a-Al₁₈.₇Si₁₂.₇B₆O₆₂.₅ / r²SCAN+rVV10 (remark: a learned potential made the glass) / density 2.560 g/cm3 / Young's modulus of elasticity 80.9 GPa / mean coordination of the cations 4.01 / mean bond distance 1.683 angstrom / per-atom formation energy -2.97 eV per atom
Ta₂HfN (P4/nmm), zirconium substituting for hafnium (Zr_Hf), 1/8 substitution / r²SCAN+SOC (remark: doubtful: it includes the strain energy of another functional's geometry) / ΔE_sub -0.2 eV
Rb₃AsSe₄ (Pnma) / r²SCAN+rVV10 (remark: without LO-TO splitting) / highest Γ-point phonon frequency 301 1/cm
tsumoite (BiTe) / r²SCAN+rVV10 / orbital-resolved DOS at EF for Bi 6s (eV⁻¹ per Bi atom) 0.001 / orbital-resolved DOS at EF for Bi 6p (eV⁻¹ per Bi atom) 0.029 / orbital-resolved DOS at EF for Te 5s (eV⁻¹ per Te atom) 0.004 / orbital-resolved DOS at EF for Te 5p (eV⁻¹ per Te atom) 0.006
ZnCr2O4 (Fd-3m) / BEEF-vdW / Cr spin magnetic moment ms 2.41 μB
AlGa2P2Sb (Cm), +2% biaxial strain in the (100) plane / LAK / calculated smallest direct gap 1.423 eV
CoSc₂Si (Amm2) / DFT (r2SCAN) / mean atoms-in-molecules (AIM) charge on Sc 1.48 e / mean atoms-in-molecules (AIM) charge on Co -1.44 e / mean atoms-in-molecules (AIM) charge on Si -1.52 e
Fm-3m Pt(110) on Pnnm InS(100) / r²SCAN+rVV10 / minimum interfacial distance 2.30 angstrom / dipole-induced potential shift at the interface -0.265 eV
Ru₃Sc₃Ge₂Si (P-62m), (10-10) facet, 17.9 Å thick film / vdW-DF2 / calculated band-gap energy 0.0 eV
CoPt3 (Pm-3m) / DFT (r2SCAN) / avg. Bader vol. (Co) 9.7 Å3 / avg. Bader vol. (Pt) 16.1 Å3
Zr₉ScO₂₀ (P1), (110) facet, terminated by 5 O, with 5 Zr beneath and, on the other side, terminated by 5 O, with ScZr₄ beneath / DFT (r2SCAN) / mean E_surf 1.14 J m-2 / mean direction-averaged surface stress (tensile positive) 0.8 N/m
Ga₂Ag₄Ca (R-3m) / DFT (r2SCAN) / calculated band-gap energy 0.0 eV
Sn₃AuLa₂ (Fmmm) / DFT (r2SCAN) / ħω_p (intraband, unscreened) 2.70 eV / smallest eigenvalue of the unscreened plasma frequency tensor 2.30 eV / lowest plasmon energy 12.38 eV / localised surface plasmon Q factor (−ε1/ε2) for 633 nm light 0.07 / solar energy absorption of an opaque layer 46 % / fraction of daylight transmitted by a 10-nm-thick film 29 %
MoWTaNb (Pmmm) / DFT (PBEsol) / wavenumber of the lowest-lying optical phonon at the Brillouin zone centre (negative if imaginary) 152.1 1/cm / λep 0.258 / mean free path of electrons at 300 K 16.86 nm
ZnRbCl₃ (Cmc2₁) / r²SCAN+rVV10 / rubidium electric field gradient (Vzz) 2.66 ×10²¹ V/m² / EFG asymmetry parameter η at the Rb site 0.19 / modulus of the rubidium nuclear quadrupole coupling e²Qq/h 8.59 MHz / max. NQR freq. (Rb) 4.32 MHz / zinc electric field gradient (Vzz) -4.47 ×10²¹ V/m² / EFG asymmetry parameter η at the Zn site 0.32
TlH₃S₂ (P-1) / r²SCAN+rVV10 / conduction-band density-of-states effective mass 1.2 m_0 / effective density of states at the conduction band edge at 300 K 3.2e+19 cm^-3 / energy separation to the next conduction band 0.80 eV / hole effective mass mh* 1.4 m_0 / effective hole mass for density of states calculations 2.5 m_0 / hole effective density of states (Nv) at 300 K 9.6e+19 cm^-3
a-Si₁₇.₅Ti₈.₆La₆.₂Zr₂.₁O₆₅.₆ / r²SCAN+rVV10 (remark: a learned potential made the glass) / isochoric specific heat capacity from harmonic phonons at 500 K 0.695 J/(g K) / isochoric specific heat capacity from harmonic phonons at 600 K 0.730 J/(g K)
Ga₂ZnSiAs₄ (I-42m), p-type conduction / HSE06 + spin-orbit coupling / absolute Seebeck coefficient S(T = 900 K) at doping level N = 1e+18 cm⁻³ 632 μV/K / absolute Seebeck coefficient S(T = 900 K) at doping level N = 1e+19 cm⁻³ 435 μV/K / absolute Seebeck coefficient S(T = 900 K) at doping level N = 1e+20 cm⁻³ 249 μV/K / absolute Seebeck coefficient S(T = 900 K) at doping level N = 1e+21 cm⁻³ 108 μV/K
Li4Ca(BO3)2 (Pnnm), Na on Ca's site / r²SCAN with HSE06 band edges (remark: further charges may be stable) / number of unpaired electrons (q = 0) 1 / number of unpaired electrons (q = -1) 0.00
Ga₆CrAm₂ (Fm-3m) / DFT (r2SCAN) / ε1 at 633 nm 1.5 / ε″(633 nm) 24
MoRuPdO₆ (P312) / DFT (r2SCAN) / average volume per atom 11 A^3/atom
GdYIr3Ga (R3m), at 4 GPa / hybrid DFT (HSE06) / magnetic moment 1.2 μB per atom
K5CuAs2 (P63/mmc) / r²SCAN+rVV10 / electron band mass 0.26 m_0
Np₃Fr₄Si₄O₁₇ (C2/m) / r²SCAN+U / distance between the nearest silicon and oxygen atoms 1.62 angstrom / distance between the nearest neptunium and oxygen atoms 2.00 angstrom / distance between the nearest francium and oxygen atoms 3.01 angstrom